Task: estimate the PET-OMAD-S (machine-learned potential) result for Ag1 Ba2 Cu3 O4 in C2/m, no. 12.
Answer: unit cell volume (Z = 2) 333.1 Å³ and volume per atom 16.65 Å³

Task: estimate the PET-MAD-S 1.6 (machine-learned potential) result for As1 Ga1 N1 Sc1 in P3m1, no. 156.
Answer: conventional cell volume (4 atoms) 72.67 Å³ and volume per atom 18.17 Å³

Q: What does DFT (r2SCAN) give for TcF3 in R-3c?
A: The cell volume V (hexagonal axes) is 312.7 Å³ and the number of formula units Z is 6.

Q: What does PET-MAD-S 1.6 (machine-learned potential) give for Cd2 Pb1 Se4 Zn1 in Pm, no. 6?
A: The cell volume (Z = 1) is 226.9 Å³ and the volume per atom is 28.37 Å³.

Q: What does DFT (r2SCAN) give for Ag1 O1 Pt3 in Pmmm, no. 47?
A: The unit cell volume (Z = 2) is 146.7 Å³ and the volume per atom is 14.67 Å³.

Task: estimate the r²SCAN+rVV10 result for Au1 Ba2 Sb1 in P4/mmm, no. 123.
Answer: unit-cell volume 138.2 Å³ and number of atoms in the cell 4

Task: estimate the r²SCAN+rVV10 result for Ti2AsTe6 in C2/m.
Answer: conventional cell volume (Z = 2) 517.1 Å³

Task: estimate the DFT (PBEsol) result for SrMgH4 in P4/mmm.
Answer: cell volume V 73.34 Å³ and number of formula units Z 1

Q: What does MACE-MPA-0 (machine-learned potential) give for paradamite (HZn<sub>2</sub>AsO<sub>5</sub>)?
A: The conventional cell volume is 220.7 Å³ and the number of formula units Z is 2.

Task: estimate the DFT (r2SCAN) result for Ge4 Mo1 V1 in Cmmm, no. 65.
Answer: conventional cell volume 177.4 Å³ and number of formula units Z 2

Q: What does DFT (PBE) give for Al1 Mn1 in Pm-3m, no. 221?
A: The unit cell volume is 25.83 Å³ and the number of atoms in the cell is 2.

Task: estimate the DFT (PBEsol) result for Pd1 Pt3 Si4 in Amm2, no. 38.
Answer: unit-cell volume 228.0 Å³, number of formula units Z 2 and volume per atom 14.25 Å³

Task: estimate the DFT (r2SCAN) result for Ca1 Cu1 Si3 in Cmmm, no. 65.
Answer: cell volume 345.0 Å³, number of atoms in the cell 20 and volume per atom 17.25 Å³

Q: What does r²SCAN+rVV10 give for Ca5Sn2As6 in Pbam?
A: The conventional cell volume (26 atoms) is 660.1 Å³.

Task: estimate the DFT (r2SCAN) result for K1 Na1 O7 S2 in P-1, no. 2.
Answer: cell volume V (22 atoms) 305.1 Å³

Q: What does DFT (r2SCAN) give for Ge2 Ir1 Rh1 in P2<sub>1</sub>/m, no. 11?
A: The cell volume V is 123.2 Å³ and the number of formula units Z is 2.

Q: What does DFT (r2SCAN) give for N7 Ti6 in R-3, no. 148?
A: The unit cell volume (hexagonal axes) is 388.0 Å³ and the number of formula units Z is 3.

Q: What does WC give for Ge5 Pb2 Sn1 in R3m, no. 160?
A: The volume of the conventional unit cell (hexagonal axes) is 690.8 Å³, the number of formula units Z is 3 and the volume per atom is 28.78 Å³.

Task: estimate the GAM result for Cr1 Ni8 in I4/mmm, no. 139.
Answer: volume of the unit cell 202.5 Å³ and number of atoms in the cell 18

Q: What does DFT (r2SCAN) give for Cu2 Mg1 Sn1 Te4 in I-4, no. 82?
A: The unit cell volume is 479.2 Å³, the number of formula units Z is 2 and the volume per atom is 29.95 Å³.

Q: What does DFT (r2SCAN) give for Ge1 La1 Pt1 in P6<sub>3</sub>/mmc, no. 194?
A: The cell volume V is 138.0 Å³ and the number of formula units Z is 2.

Task: estimate the DFT (r2SCAN) result for PbO in Cmcm.
Answer: cell volume 197.8 Å³, number of formula units Z 4 and volume per atom 24.73 Å³

Q: What does DFT (r2SCAN) give for Ru2As3Bi in Pm?
A: The unit cell volume is 112.1 Å³ and the number of atoms in the cell is 6.

Task: estimate the PET-OMAD-S (machine-learned potential) result for P1 Si1 Tl1 in R3m, no. 160.
Answer: volume of the unit cell (hexagonal axes, Z = 6) 439.4 Å³ and volume per atom 24.41 Å³

Q: What does DFT (PBEsol) give for Al5 Pd1 in I4/mcm, no. 140?
A: The unit cell volume (24 atoms) is 401.0 Å³.

Q: What does optB88-vdW give for Se4 Sn1 Te1 in C2/m, no. 12?
A: The unit cell volume is 335.4 Å³, the number of atoms in the cell is 12 and the volume per atom is 27.95 Å³.

Task: estimate the DFT (LDA) result for Mo1 N2 Zr1 in P-6m2, no. 187.
Answer: cell volume 42.45 Å³ and number of formula units Z 1

Task: estimate the DFT (r2SCAN) result for Nb2C in P-3m1.
Answer: unit cell volume (Z = 1) 42.36 Å³

Q: What does OFR2 give for LaPtZn in P-6m2?
A: The unit cell volume (3 atoms) is 65.56 Å³.

Task: estimate the HSEsol result for Mg1 N2 Sr1 Zn1 in P-3m1, no. 164.
Answer: conventional cell volume 134.4 Å³ and number of formula units Z 2

Task: estimate the DFT (r2SCAN) result for Cs3NaGe9 in P4.
Answer: cell volume 519.1 Å³, number of formula units Z 1 and volume per atom 39.93 Å³

Task: estimate the DFT (r2SCAN) result for Pt1 Ta1 in P4/mmm, no. 123.
Answer: cell volume 32.22 Å³, number of formula units Z 1 and volume per atom 16.11 Å³